Calculated properties

We ran r²SCAN+rVV10 on orthorhombic GeF$_2$ (P2$_1$2$_1$2$_1$, #19) and found that its pressure dependence ∂ν$_i$/∂P of the highest-frequency vibration is -6.3 cm-1/GPa, its −d ln ω$_{max}$/d ln V is -0.21, its minimum mode Grüneisen parameter γ$_{min}$ (ω ≥ 50 cm-1) is -0.4 and its modulus of volume elasticity is 18 GPa.
We ran r²SCAN on rhombohedral ordered Cd$_{0.8}$Zn$_{0.2}$O (R3m, #160) and found that its bulk/shear modulus ratio is 6.43, its longitudinal speed of sound is 4.56 km/s, its shear wave velocity is 1.64 km/s, its mean acoustic wave velocity is 1.86 km/s, its T$_D$ is 223 K and its minimum lattice thermal conductivity is 0.71 W m-1 K-1.
We ran r²SCAN on monoclinic intermetallic Pd$_2$GaAl$_8$ (C2/m, #12) and found that its bulk resistivity times mean free path along the axis where the product is largest is 23.4 ×10⁻¹⁶ Ω m².
We ran r²SCAN on a (001)-oriented surface of tetragonal zirconium palladium hydride (Zr$_2$PdH$_2$) (I4/mmm, #139) (outermost layer Zr, subsurface 2 H and, on the other side, outermost layer Pd, subsurface Zr) and found that its surface energy γ̄ (mean of top and bottom surfaces) is 1.92 J/m^2 and its mean surface stress (f$_{xx}$ + f$_{yy}$)/2 (tension positive) is 1.7 N/m.
When rock-salt MnO (Fm-3m) (on the r2SCAN+U structure) is calculated with PBEsol with its own U and V, the theoretical bandgap energy is 1.92 eV. Experiment gives it a band gap of 3.7 eV.
We ran r²SCAN on orthorhombic intermetallic Y$_2$PdSn$_6$ (Cmmm, #65) and found that its theoretical fundamental gap including spin–orbit effects is 0.00 eV.
We ran r²SCAN+rVV10 on monoclinic thallium actinium uranium telluride (Tl$_3$AcU$_2$Te$_6$) (C2/m, #12) and found that its V$_{zz}$ at the Ac nucleus is 5.34 ×10²¹ V/m² and its EFG asymmetry parameter η at the Ac site is 0.33.
We ran r²SCAN on tetragonal intermetallic SrZn$_2$Ga$_2$ (I4/mmm, #139) and found that its reflectivity (450 nm) is 53 %, its reflectivity (550 nm) is 52 %, its reflectivity (633 nm) is 40 % and its reflectivity (650 nm) is 41 %.